First-principles data

With DFT (r2SCAN), we obtain for Sm2InGe2 in P4/mbm a plasma frequency ωp of 3.5 eV, a ⟨v_F²⟩^(1/2) of 0.52 ×10⁶ m/s, an electron–phonon coupling-weighted log-average phonon energy ħω_log of 11 meV, a coupling-weighted RMS phonon energy of 14 meV, an EPC constant λ × second moment of the phonon energy ⟨ω²⟩ of 100 meV² and a median phonon energy weighted by α²F(ω)/ω of 12 meV.
Calculations on CuRh₂Y₂Si₃ in Amm2 with DFT (r2SCAN) yield a plasma frequency ωp of 3.9 eV, a ⟨v_F²⟩^(1/2) of 0.50 ×10⁶ m/s, a density of states at the Fermi level for both spins of 0.39 per eV per atom, an electron-phonon coupling parameter λep of 0.31, a transport e-ph coupling strength (λtr) of 0.34 and a median phonon energy weighted by α_tr²F(ω)/ω of 17 meV.
Calculations on Nb2CS MAX phase in P63/mmc with DFT (r2SCAN) yield an ωp (E ∥ a) of 5.7 eV and a plasma frequency ωp along c of 2.8 eV.
Calculations on SnHf in P2₁3 with PBEsol with spin–orbit coupling yield a plasma frequency ωp of 3.1 eV, a ⟨v_F²⟩^(1/2) of 0.29 ×10⁶ m/s, an electron–phonon coupling-weighted log-average phonon energy ħω_log of 6.3 meV, a coupling-weighted RMS phonon energy of 9.8 meV, an EPC constant λ × second moment of the phonon energy ⟨ω²⟩ of 110 meV² and a median phonon energy weighted by α²F(ω)/ω of 7.5 meV.
Calculations on TaSiAs in P4/nmm with DFT (r2SCAN) yield a plasma frequency ωp of 2.8 eV, a ⟨v_F²⟩^(1/2) of 0.45 ×10⁶ m/s, an electron–phonon coupling-weighted log-average phonon energy ħω_log of 19 meV, a coupling-weighted RMS phonon energy of 24 meV, an EPC constant λ × second moment of the phonon energy ⟨ω²⟩ of 170 meV² and a median phonon energy weighted by α²F(ω)/ω of 20 meV.
With DFT-PBEsol, we obtain for BiU in R3̄m a spin-resolved plasma frequency (majority channel) of 0.90 eV, a N(EF) for majority spin of 1.35 per eV per atom, an electron-phonon coupling strength in the majority-spin channel of 0.057, a transport e-ph coupling strength of majority-spin electrons of 0.068, a ħω_p (minority spin) of 2.0 eV and a density of states at the Fermi energy in the minority spin channel of 0.17 per eV per atom.